Computed values

* HfMn3Co8Si4 (Pm-3m, No. 221): r²SCAN total spin moment 17.00 μB per formula unit
* Tb3ThC2 (R-3m): r²SCAN+rVV10 (remark: 4f moments left out) magnetic moment 1.12 μB/formula unit
* TiMnPdCd (Pmmm, No. 47): optB88-vdW (remark: doubtful; another spin order may be lower) total magnetic moment per formula unit 1.03 μB
* GdCdAsO (P4/nmm, No. 129): GGA-PBEsol (remark: another spin order may be lower) total spin moment 7.0 μB per formula unit
* Tl2Ti5O11 (C2/m): r²SCAN+U+rVV10 magnetic moment 0.00 μB per formula unit
* KNaBr2 (R-3m, No. 166): GGA-PBE magnetic moment 0.00 μB per formula unit
* V3Mn4Co (Im-3m, No. 229): r²SCAN magnetic moment 4.9 μB per formula unit
* MgCr2B6 (Immm): r²SCAN total spin moment 0.00 μB/formula unit
* Cr2Ni3Rh4 (C2/m): r²SCAN magnetic moment 1.49 μB per formula unit
* RuCuGe2 (Pmn21, No. 31): r²SCAN net moment per formula unit 0.00 μB
* La4Cu2O (I4/mmm): r²SCAN magnetic moment 0.00 μB per formula unit
* CaMgAl4C4 (P-3m1, No. 164): r²SCAN total magnetic moment 0.00 μB per formula unit
* MgTiTe (P4/nmm, No. 129): r²SCAN+rVV10 (remark: the magnetic order is undecided) total spin moment per formula unit 0.00 μB
* V5B2As (I4/mcm): r²SCAN total spin moment 0.00 μB per formula unit
* ScRuSb (P42/mmc, No. 131): r²SCAN net moment per formula unit 0.00 μB
* C3H3O3N3 (C2/c, No. 15): r²SCAN+rVV10 net moment per formula unit 0.00 μB
* TiI2F2 (R3): r²SCAN+D4 total spin moment 0.00 μB per formula unit
* LiMnO(AsO4) (P-1, No. 2): r²SCAN+U magnetic moment per formula unit 0.00 μB
* CaFe2O4 (Cmc21): HSE magnetic moment per formula unit 0.00 μB
* SrFeBi2O6 (R3, No. 146): r²SCAN total magnetic moment per formula unit 4.01 μB
* CaEuNH (R-3m, No. 166): BEEF-vdW (remark: the magnetic order is undecided) net moment per formula unit 7.0 μB
* MoLi7 (Fm-3m): GGA-PBEsol (remark: another spin order may be lower) magnetic moment per formula unit 3.32 μB
* MgFe3O5 (Cmcm): HLE17 (remark: not the ground state) magnetic moment 14.00 μB/formula unit
* MgNiO2 (P3m1, No. 156): AM05 (remark: another spin order may be lower) net moment 2.0 μB/formula unit
* Gd3RbTl2S6 (C2/m, No. 12): HSE (remark: another spin order may be lower) total spin moment 21.0 μB per formula unit
* P4O7S (P21/m, No. 11): r²SCAN+rVV10 total magnetic moment 0.00 μB/formula unit
* Cr4Sb2P3 (C2/m): r²SCAN+rVV10 net magnetic moment 0.00 μB per formula unit
* Ni2Pt3 (I4/mmm, No. 139): r²SCAN magnetic moment 3.0 μB per formula unit
* Fe5SiB2 (I4/mcm): GGA-PBEsol net magnetic moment 7.73 μB/formula unit
* LaMn2Ge2 (I4/mmm, No. 139): GGA-PBE total spin moment 0.00 μB/formula unit
* CaAgIn4 (Cmcm, No. 63): GGA-PBEsol total magnetic moment 0.00 μB/formula unit
* Zr3Ru4In (Im-3m): r²SCAN total magnetic moment 0.00 μB per formula unit